Computed values

Crystal & Space group & Method & Result \\
\hline
PtSnTe & Pmn2$_1$ & r²SCAN+rVV10 & unit-cell volume (6 atoms) 143.8 Å³ \\
Zr2MnRh & Cmmm & BEEF-vdW & volume of the conventional unit cell (Z = 4) 273.7 Å³ \\
LaPtNiZn & R3m & DFT (PBEsol) & unit cell volume (hexagonal axes, 12 atoms) 227.8 Å³ \\
KScS2 & P-3m1 & DFT-LDA & conventional cell volume 86.46 Å³; number of atoms in the cell 4 \\
Sc3Ir3Co3Al2In & Imm2 & PET-OMat-S (machine-learned potential) & cell volume (Z = 2) 359.4 Å³ \\
SrSn2Bi2As2 & R-3m & DFT (r2SCAN) & unit cell volume (hexagonal axes, 21 atoms) 648.5 Å³ \\
chalcopyrite LiGaTe$_2$ & - & hybrid DFT (HSE06) & conventional cell volume (16 atoms) 481.0 Å³ \\
ZrTi$_3$N$_2$S$_2$ & P3m1 & SevenNet-0 (machine-learned potential) & volume of the conventional unit cell 101.7 Å³; number of formula units Z 1 \\
MnI$_2$ & P4$_2$/nmc & r²SCAN+rVV10 & unit cell volume 228.0 Å³; number of formula units Z 2 \\
BaCd$_2$P$_2$ & Pnnm & DFT (PBE) & unit cell volume (10 atoms) 286.9 Å³ \\
Zn$_4$SnSiO$_8$ & I$\bar{4}$ & PET-OMat-S (machine-learned potential) & unit cell volume (28 atoms) 361.4 Å³; volume per atom 12.91 Å³ \\
SnPtS$_4$ & P2/m & r²SCAN+D3(BJ) & unit cell volume 124.7 Å³; number of atoms in the cell 6 \\
ZrNBr & R$\bar{3}$m & r²SCAN+D4 & conventional cell volume (hexagonal axes) 341.1 Å³; number of formula units Z 6 \\
ScGa2Al3N6 & Cm & MACE-MPA-0 (machine-learned potential) & unit cell volume 277.1 Å³; number of formula units Z 2 \\
Hg6As2IBr2 & P-1 & r²SCAN+rVV10 & unit-cell volume 340.1 Å³; number of atoms in the cell 11 \\
Eu$_2$PtCuAl$_4$ & Amm2 & HSEsol & conventional cell volume (16 atoms) 328.9 Å³ \\